HSE06 gives rhombohedral GaIn3O6 (space group R-3) a magnetic moment of 0.00 μB per formula unit. PBEsol predicts that Gd3YO4F4 (space group Cm) (remark: another spin order may be lower) has a magnetic moment of 21.0 μB/formula unit. r2SCAN gives hexagonal RhScP (space group P63/mmc) a net moment per formula unit of 0.00 μB. r²SCAN+U gives tetragonal PdNiF4 (space group I41md) a net moment per formula unit of 0.00 μB. r2SCAN gives orthorhombic InCu2La (space group Pmma) a magnetic moment per formula unit of 0.15 μB. r2SCAN gives orthorhombic BeCd2O3 (space group Pmc21) a total magnetic moment per formula unit of 0.00 μB. r2SCAN predicts that rhombohedral Sc4NaN3 (space group R-3m) (remark: the magnetic order is undecided) has a magnetic moment per formula unit of 0.00 μB. r2SCAN gives BeGa2SnAs4 (space group I-42m) a magnetic moment of 0.00 μB/formula unit. r²SCAN+U+rVV10 predicts that rhombohedral Mn3TeO6 (space group R-3) has a magnetic moment of 0.00 μB/formula unit. r2SCAN gives tetragonal PtNa4O5 (space group I4/m) (remark: the magnetic order is undecided) a total magnetic moment of 0.00 μB/formula unit. rev-vdW-DF2 gives orthorhombic Th2SeS3 (space group Pmn21) a net magnetic moment of 0.00 μB/formula unit. HSE06 predicts that tetragonal Ru2CaSrO6 (space group P4/mmm) (remark: another spin order may be lower) has a total spin moment of 4.44 μB/formula unit. r2SCAN gives AgMn2SbTe4 (space group I-42m) (remark: not the ground state) a magnetic moment per formula unit of 10.0 μB. revTPSS gives tetragonal RuCaO3 (space group I4/mcm) a total magnetic moment of 0.51 μB per formula unit. r2SCAN predicts that orthorhombic Au3Pt13Zr4 (space group Pmm2) has a total magnetic moment of 0.00 μB/formula unit. PBEsol predicts that orthorhombic Bi2Au2Ca3 (space group Cmmm) has a total magnetization of 0.00 μB per formula unit.